DFT results

According to r2SCAN+DMFT at 600 K with a fixed double counting, paramagnetic, Re2Sc2B2C (C2/m, No. 12) (double counting: fixed, bands: r2scan, kelvin: 600) has an E_g (DMFT, paramagnetic) of 0.0 eV, a m*/m_band (DMFT) of 1.03, a largest long-lived local moment along one axis in paramagnetic DMFT of 0.03 μB and a maximum DMFT instantaneous local moment √⟨m_z²⟩ of 1.66 μB.
At the r2SCAN+DMFT at 600 K with a fixed double counting, paramagnetic level, ZnFe3 (Fm-3m, No. 225) (double counting: fixed, bands: r2scan, kelvin: 600) shows an E_g (DMFT, paramagnetic) of 0.0 eV, a largest long-lived local moment along one axis in paramagnetic DMFT of 2.09 μB and a maximum DMFT instantaneous local moment √⟨m_z²⟩ of 2.47 μB.
At the r2SCAN+DMFT at 600 K with a fixed double counting, paramagnetic level, In2CuNiCo2Ti2 (P-4m2, No. 115) (double counting: fixed, bands: r2scan, kelvin: 600) shows an E_g (DMFT, paramagnetic) of 0.0 eV, a largest long-lived local moment along one axis in paramagnetic DMFT of 0.59 μB and a maximum DMFT instantaneous local moment √⟨m_z²⟩ of 1.58 μB.
At the PBEsol+DMFT at 600 K with a fixed double counting, paramagnetic level, Ca2Mg7Tc(CN2)10 (P-3m1) (double counting: fixed, bands: pbesol, kelvin: 600) shows an E_g (DMFT, paramagnetic) of 0.0 eV, a m*/m_band (DMFT) of 2.00, a γ_DMFT per f.u. of 25.6 mJ/(mol K²), a largest long-lived local moment along one axis in paramagnetic DMFT of 0.66 μB and a maximum DMFT instantaneous local moment √⟨m_z²⟩ of 1.46 μB.
According to PBEsol+DMFT at 600 K with a fixed double counting, paramagnetic, Ga3Fe2Mn4 (P-3m1, No. 164) has an E_g (DMFT, paramagnetic) of 0.0 eV, a maximum DMFT instantaneous local moment √⟨m_z²⟩ of 3.28 μB and a largest long-lived local moment along one axis in paramagnetic DMFT of 2.98 μB.
According to PBEsol+DMFT at 600 K with a fixed double counting, paramagnetic, Ti4NiS8 (C2/m, No. 12) has an E_g (DMFT, paramagnetic) of 0.0 eV, a m*/m_band (DMFT) of 1.46, a γ_DMFT per f.u. of 11.7 mJ/(mol K²), a maximum DMFT instantaneous local moment √⟨m_z²⟩ of 1.49 μB and a largest long-lived local moment along one axis in paramagnetic DMFT of 0.36 μB.
At the PBEsol+DMFT at 600 K with a fixed double counting, paramagnetic level, AlCrSi2 (Cmcm, No. 63) (double counting: fixed, bands: pbesol, kelvin: 600) shows an E_g (DMFT, paramagnetic) of 0.0 eV, a m*/m_band (DMFT) of 1.17, a γ_DMFT per f.u. of 4.7 mJ/(mol K²), a largest long-lived local moment along one axis in paramagnetic DMFT of 0.17 μB and a maximum DMFT instantaneous local moment √⟨m_z²⟩ of 1.82 μB.